DFT results

r2SCAN meta-GGA gives Pt4Mn (C2/m, no. 12) a magnetic moment per formula unit of 2.32 μB.

r2SCAN+rVV10 gives NbBiBa2O6 (R-3, no. 148) a magnetic moment per formula unit of 0.00 μB.

r2SCAN meta-GGA gives CoMnGe (P63mc, no. 186) (remark: the magnetic order is undecided) a magnetic moment per formula unit of 0.00 μB.

GGA-PBEsol predicts that Al8CuCo5Ni2 (Amm2, no. 38) (remark: another spin order may be lower) has a magnetic moment per formula unit of 1.12 μB.

r2SCAN+D4 predicts that SbBr3Cl6 (C2, no. 5) has a magnetic moment per formula unit of 0.00 μB.

r2SCAN0 predicts that Na3LuF6 (R3) has a magnetic moment per formula unit of 0.00 μB.

r2SCAN meta-GGA gives RuBiO4 (Cmcm, no. 63) a magnetic moment per formula unit of 0.00 μB.

r2SCAN+rVV10 gives Mo2Ta5Pd2N6 (P3m1, no. 156) a magnetic moment per formula unit of 0.00 μB.

DFT-LDA gives PbNi9Fe2 (P4/mmm, no. 123) (remark: another spin order may be lower) a magnetic moment per formula unit of 9.94 μB.

r2SCAN+rVV10 gives AuRb2ICl6 (Cmmm, no. 65) a magnetic moment per formula unit of 0.00 μB.

HSE06+D3 predicts that BaCu2Se2 (Pnma) has a magnetic moment per formula unit of 0.00 μB.

HSE06+D3 predicts that MgGeS2 (P-3m1, no. 164) has a magnetic moment per formula unit of 0.00 μB.

WC predicts that PbCrF6 (R-3m) (remark: another spin order may be lower) has a magnetic moment per formula unit of 2.0 μB.

r2SCAN meta-GGA predicts that Nb15O37 (C2, no. 5) has a magnetic moment per formula unit of 0.00 μB.

r2SCAN meta-GGA gives NiVZr6O2 (Amm2, no. 38) (remark: another spin order may be lower) a magnetic moment per formula unit of 1.55 μB.

r2SCAN meta-GGA gives Pt4BaB4 (I4/m, no. 87) a magnetic moment per formula unit of 0.00 μB.

r2SCAN+U predicts that Mn3LiO6 (Cm, no. 8) has a magnetic moment per formula unit of 10.0 μB.

r2SCAN meta-GGA gives Cd2Zn3InGa4As5S5 (Pm) a magnetic moment per formula unit of 0.00 μB.

HSEsol gives Zn24Hg7SrSe32 (Cm, no. 8) a magnetic moment per formula unit of 0.00 μB.

DFT-LDA gives RhCu (P-6m2) a magnetic moment per formula unit of 0.27 μB.

r2SCAN meta-GGA gives AlRuCoMn (F-43m, no. 216) a magnetic moment per formula unit of 0.00 μB.

DFT-LDA predicts that CdCs2Cl4 (I4/mmm, no. 139) has a magnetic moment per formula unit of 0.00 μB.

r2SCAN meta-GGA gives LaTiAsO6 (P312) a magnetic moment per formula unit of 0.00 μB.

vdW-DF2 gives L21 GaHfNi2 a magnetic moment per formula unit of 0.00 μB.

MS-PBEl gives CoLi5SeO2 (P4/mmm, no. 123) (remark: another spin order may be lower) a magnetic moment per formula unit of 2.00 μB.

r2SCAN meta-GGA gives Ge2ON2 (Cmc21, no. 36) a magnetic moment per formula unit of 0.00 μB.

r2SCAN+rVV10 gives Ni2BaK2P2 (C2/m, no. 12) a magnetic moment per formula unit of 0.00 μB.

r2SCAN meta-GGA predicts that In2RhCo3Ti2 (P4/nmm, no. 129) (remark: the magnetic order is undecided) has a magnetic moment per formula unit of 1.11 μB.

r2SCAN meta-GGA predicts that CuZrGeAs (P4/nmm, no. 129) has a magnetic moment per formula unit of 0.00 μB.

r2SCAN meta-GGA gives Ir2YO6 (P-31m, no. 162) a magnetic moment per formula unit of 0.00 μB.

r2SCAN meta-GGA predicts that Bi6Sr4O19 (I23, no. 197) has a magnetic moment per formula unit of 0.00 μB.

HSE06 hybrid DFT gives Co2Si (P-62m) a magnetic moment per formula unit of 2.19 μB.